First-principles data

hexagonal ScKTe2 in #194 | HSE06 | volume of the conventional unit cell (8 atoms) 260.8 Å³
monoclinic ZnCd3STe2Se in #6 | BEEF-vdW | cell volume V 248.7 Å³ | number of formula units Z 1
SrAl2ZrO6 in P4/mmm | SevenNet-l3i5 (machine-learned potential) | unit-cell volume (10 atoms) 103.2 Å³ | volume per atom 10.32 Å³
trigonal NbZrC in #164 | r2SCAN | unit cell volume 187.3 Å³ | number of atoms in the cell 12 | volume per atom 15.61 Å³
cubic Zn3Sb2 in #224 | r2SCAN | unit-cell volume (Z = 2) 247.7 Å³
tetragonal AlZn2Y5 in #140 | r2SCAN | cell volume (Z = 4) 831.4 Å³
stannite GaZn2CuSe4 in #121 | r2SCAN | unit-cell volume (16 atoms) 356.2 Å³
trigonal MoWHfC3 in #156 | PBEsol | volume of the conventional unit cell (Z = 1) 64.63 Å³
Ti in Fm-3m | GFN1-xTB (tight binding) | unit-cell volume 73.47 Å³ | number of atoms in the cell 4
tetragonal Ni2LaGe2 in #139 | r2SCAN+rVV10 | unit cell volume 171.2 Å³ | number of atoms in the cell 10
ScF3 in Pm-3m | PBE+D3 | volume of the unit cell 66.36 Å³ | number of formula units Z 1
rhombohedral ZnLa6C3 in #148 | r2SCAN | unit-cell volume (hexagonal axes, 30 atoms) 830.4 Å³
triclinic In2B3Se3 in #2 | r2SCAN | unit cell volume 1173 Å³ | number of atoms in the cell 32
trigonal SnEuSbO6 in #149 | r2SCAN | volume of the conventional unit cell 121.9 Å³ | number of atoms in the cell 9
trigonal IrPbKH6 in #156 | PBEsol | unit cell volume 115.5 Å³ | number of formula units Z 1
cubic GaPdMg4 in #216 | r2SCAN | volume of the conventional unit cell (96 atoms) 1839 Å³ | volume per atom 19.16 Å³